Calculated properties

[phonons alone in PBEsol, at 300 K] BaRuRhB₂ (space group #119): electron λ_mfp(300 K) = 3.7 nm